orthorhombic NbTi3N4 (Pmmm) by GFN1-xTB (tight binding) -> volume of the conventional unit cell (Z = 1) 68.28 Å³